When K2Ag2GeSe4 (orthorhombic) is measured, the band gap is 2.0 eV.
Task: estimate the HSE06 result for K2Ag2GeSe4 [Fddd].
Answer: theoretical band gap 2.03 eV

Q: What does r2SCAN give for Ba$_{6}$Ca$_{7}$Sr$_{16}$ [I4/mmm, no. 139]?
A: The theoretical band gap is 0.00 eV.

Task: estimate the HSE06 result for AcO$_{4}$Rb$_{2}$Y [P2/m, no. 10].
Answer: theoretical band gap 4.15 eV

Q: What does HSEsol give for ordered Cd$_{0.5}$Zn$_{0.5}$Te [P$\bar{4}$m2, no. 115] (+3% [110] uniaxial strain, lateral dimensions fixed)?
A: The theoretical band gap is 1.43 eV.

Q: What does HSE06 give for CoDyH$_{6}$ [R$\bar{3}$m, no. 166] (remark: 4f levels left out)?
A: The theoretical band gap is 2.41 eV.

Task: estimate the SCAN+rVV10 result for Cu$_{2}$PbS$_{4}$Zn [Ama2, no. 40].
Answer: theoretical band gap 0.00 eV

Task: estimate the HSE06 result for K2NaAlO3 [C2/m].
Answer: theoretical band gap 4.54 eV

Task: estimate the r2SCAN result for As$_{2}$BaIn$_{2}$O$_{7}$ [R32, no. 155].
Answer: theoretical band gap 3.48 eV